Simulation summary

PtTe contact to monolayer PbI2
functional: r2SCAN+rVV10
rigid work of separation: 0.215 J m⁻²
monolayer–substrate separation: 3.643 Å
contact work function: 4.788 eV
vacuum level with the sheet relative to that without it: -0.076 eV

tetragonal Ba2Mg4GaSi3 (No. 115)
functional: r2SCAN
mean Ba Bader volume: 28.1 Å³
mean Mg Bader volume: 7.6 Å³
mean Ga Bader volume: 32.5 Å³
mean Si Bader volume: 42.2 Å³

monoclinic Mg2TaN3 (No. 12), holes
functional: HSE06 + SOC
absolute Seebeck coefficient S(T = 600 K) at doping level N = 1e+18 cm⁻³: 632 μV/K
absolute Seebeck coefficient S(T = 600 K) at doping level N = 1e+19 cm⁻³: 436 μV/K
absolute Seebeck coefficient S(T = 600 K) at doping level N = 1e+20 cm⁻³: 259 μV/K
absolute Seebeck coefficient S(T = 600 K) at doping level N = 1e+21 cm⁻³: 127 μV/K

GaGe2Bi (I-42d), (110) surface, 10.6 Å film
functional: r2SCAN+SOC
electron work function: 4.3 eV

tetragonal CaScBi (No. 139)
functional: r2SCAN+rVV10
elastic constant C11: 86.6 GPa
elastic constant C12: 32.0 GPa
elastic constant C13: 26.7 GPa
elastic constant C33: 97.7 GPa
elastic constant C44: 27.6 GPa
elastic constant C66: 44.6 GPa

triclinic Mg4ZrN4 (No. 2)
functional: r2SCAN
E(VB) − E(VB−1): 0.17 eV

monoclinic La6Ge2AsSe3 (No. 12)
functional: r2SCAN+rVV10
La 5d orbital occupancy per atom: 1.9
La 4f orbital occupancy per atom: 0.2
occupied La 4f band center relative to the Fermi level: -1.92 eV
Ge 4s orbital occupancy per atom: 1.3
occupied Ge 4s band center relative to the Fermi level: -7.48 eV
Ge 4p orbital occupancy per atom: 3.0

tetragonal ZnLi3 (No. 139), in the ZnAl3 lattice
functional: OFR2
mean density of states in a window of roughly ±0.2 eV centred on EF: 0.384 states/eV per atom
average band velocity magnitude at EF: 8.403 10⁵ m/s